compound  space group  method  result
KY3Ag2Se6  C2/m  r²SCAN+rVV10 shifted to the HSE06 gap  theoretical onset–gap separation (E_onset − E_gap) 0.53 eV; photon energy at which the direct absorption coefficient reaches 10 μm⁻¹ 3.34 eV; α at 589 nm (direct transitions only) 0.00 per μm; ideal PCE at 0.5 μm absorber thickness (direct transitions only) 4.2 %
BaZnOTe  P6_3mc  r²SCAN+rVV10  modulus of rigidity 24.7 GPa; Young's modulus E 63.6 GPa; Poisson's ratio 0.29; D_calc 5.65 g/cm³; bulk modulus B 49.7 GPa; universal anisotropy factor AU 0.10
Ca2TeBr2  P-3m1  r²SCAN+rVV10  atomic volume 32 Å³/atom
NaBa3N  P6_3/mmc  r²SCAN+rVV10  EFG asymmetry parameter η at the Na site 0.00; Vzz(Ba) 14.4 ×10²¹ V/m²; EFG asymmetry parameter η at the Ba site 0.56; modulus of the barium nuclear quadrupole coupling e²Qq/h 82.0 MHz; highest zero-field quadrupole resonance frequency of the Ba nuclei 43.1 MHz; Vzz(N) -1.28 ×10²¹ V/m²